BaOsBiO6 (P312), neutral O interstitial, 27-atom cell by r2SCAN -> largest displacement magnitude among host-lattice atoms 0.706 Å
Li₂AgBiCl₆ (lithium silver bismuth chloride) (R3, rhombohedral), point defect Liᵢ×, simulation box of 30 atoms by r2SCAN -> largest displacement magnitude among host-lattice atoms 0.913 Å